Calculated properties

Q: What does PBEsol give for PTaO2Se2 [Pm]?
A: The unit cell volume is 116.5 Å³ and the number of formula units Z is 1.

Task: estimate the HSEsol result for SrCaP2Se6 [R3].
Answer: volume of the conventional unit cell (hexagonal axes, 30 atoms) 837.0 Å³

Q: What does r2SCAN+D3(BJ) give for AlGaB10N10As2 [P1]?
A: The cell volume V is 296.7 Å³ and the number of formula units Z is 1.

Q: What does PBE give for Mg3Cd3Zn2O8 [Pmm2]?
A: The volume of the conventional unit cell is 181.6 Å³, the number of formula units Z is 1 and the volume per atom is 11.35 Å³.

Q: What does PET-OMat-S (machine-learned potential) give for CaPd5AlGa [I4mm]?
A: The cell volume V is 259.8 Å³, the number of atoms in the cell is 16 and the volume per atom is 16.24 Å³.

Task: estimate the PBEsol result for Y3Ag2AuCu3In3 [Imm2].
Answer: unit-cell volume (Z = 2) 457.0 Å³

Q: What does r2SCAN+rVV10 give for Ag4PtSe3 [P21/c]?
A: The unit cell volume is 628.5 Å³ and the number of formula units Z is 4.

Q: What does rev-vdW-DF2 give for WMo2SSe5 [Cm]?
A: The volume of the conventional unit cell (Z = 2) is 370.2 Å³.

Q: What does LDA give for CsCl-type cobalt monosilicide [Pm-3m]?
A: The conventional cell volume (Z = 1) is 20.42 Å³ and the volume per atom is 10.21 Å³.

Task: estimate the PBEsol result for CaSnO2S [P4/mmm].
Answer: conventional cell volume 82.44 Å³, number of atoms in the cell 5 and volume per atom 16.49 Å³

Task: estimate the PBE result for LaLi6Sc [R-3m].
Answer: unit-cell volume (hexagonal axes, 24 atoms) 551.2 Å³

Q: What does r2SCAN give for Ba5Ta3NbO15 [P3m1]?
A: The unit-cell volume is 345.9 Å³ and the number of atoms in the cell is 24.

Q: What does r2SCAN give for ScIn3O6 [R3]?
A: The unit cell volume (hexagonal axes, Z = 3) is 377.1 Å³ and the volume per atom is 12.57 Å³.

Q: What does r2SCAN give for AgSbTe2 (silver antimony ditelluride) [Amm2]?
A: The conventional cell volume (Z = 2) is 224.0 Å³.

Task: estimate the PBE result for IrPS [P213].
Answer: unit-cell volume 184.3 Å³ and number of atoms in the cell 12

Task: estimate the r2SCAN result for AgAu3In4O8 [Imm2].
Answer: unit cell volume 474.2 Å³, number of atoms in the cell 32 and volume per atom 14.82 Å³